Calculated properties

BeLi6O4 in Pmmn, orthorhombic by r2SCAN, quasi-harmonic to first order -> average linear CTE at 300 K (r2SCAN) 17.1 ppm/°C, thermodynamic Gruneisen parameter γth at T = 300 K from the r2SCAN meta-GGA 1.26, thermal pressure coefficient αK_T at 300 K calculated with r²SCAN 4.22 MPa/K
Nd3PS3 in R3c, rhombohedral by r2SCAN, quasi-harmonic to first order -> average linear CTE at 300 K (r2SCAN) 13.4 ppm/°C, mean αL (r²SCAN, 300–1000 K) 13.9 ppm/°C, thermodynamic Gruneisen parameter γth at T = 300 K from the r2SCAN meta-GGA 1.842, thermal pressure coefficient αK_T at 300 K calculated with r²SCAN 3.08 MPa/K
Zr2TcCo in Fm-3m by r2SCAN, quasi-harmonic to first order -> average linear CTE at 300 K (r2SCAN) 7.22 ppm/°C, mean αL (r²SCAN, 300–1000 K) 7.6 ppm/°C, thermodynamic Gruneisen parameter γth at T = 300 K from the r2SCAN meta-GGA 1.46, thermal pressure coefficient αK_T at 300 K calculated with r²SCAN 3.37 MPa/K